## LiN [Immm]
r2SCAN, for the best-conducting or the mean polarisation results
photon energy at which transitions between bands give an ε2 of 1 for the best-conducting or the mean polarisation: 0.55 eV
energy of the lowest plasmon for the best-conducting or the mean polarisation: 4.15 eV